Computed values

Within PBEsol+U, the (010) surface of SrCuInS3 (P21/m) (7.8 Å film) is found to have a calculated bandgap energy of 1.69 eV.
Within an optimally tuned hybrid with spin-orbit coupling, Ta2Tl4S11 (P-1) (based on the r²SCAN-rVV10 crystal structure) is found to have a calculated bandgap energy of 2.33 eV.
A random alloy of MgV1.25Al0.75O4 (I41/a) was studied in HSE, where its calculated bandgap energy equals 2.94 eV.
Within r2SCAN+D3(BJ), C6H4ClBi3 (P-1) is found to have a calculated bandgap energy of 0.45 eV.
C2H8N6NiS2 (P2_1/c) was studied in HSE, where its calculated bandgap energy equals 3.23 eV.
Within HSE, C18H12F4 (P-1) is found to have a calculated bandgap energy of 2.16 eV.
Within GGA-PBEsol, MAX-phase GaTi2C(10-10) surface (5.3 Å thin film) is found to have a calculated bandgap energy of 0.00 eV.
Within HISS, Ag2MgSr3 (P4/mmm) is found to have a calculated bandgap energy of 0.00 eV.
BiBa3O (Pm-3m) was studied in r²SCAN, where its calculated bandgap energy equals 0.00 eV.
Ca4As2ClI (R-3m) was studied in PBE0, where its calculated bandgap energy equals 2.97 eV.
Experiment gives SiC (R3m) a band gap of 3.0 eV (15R, indirect). Within HSE, 15R-silicon carbide is found to have a calculated bandgap energy of 2.88 eV.
Within HSE, C10H12F6O6 (P2_1/c) is found to have a calculated bandgap energy of 7.22 eV.